Calculated properties

crystal & symmetry & functional & remark & result \\
\hline
Ba2Mg2PtZn5 & P4mm & r2SCAN meta-GGA & - & net magnetic moment 0.00 μB per formula unit \\
NbCrPt6 & P-6m2 & r2SCAN meta-GGA & doubtful: two programs disagree under PBEsol; another spin order may be lower & magnetic moment 3.42 μB per formula unit \\
tetragonal PbTiO₃ & - & DFT (PBEsol) & - & total magnetic moment 0.00 μB/formula unit \\
monoclinic V₂Pt₂S₆TeSe & Cm & vdW-DF & another spin order may be lower & net magnetic moment 2.14 μB/formula unit \\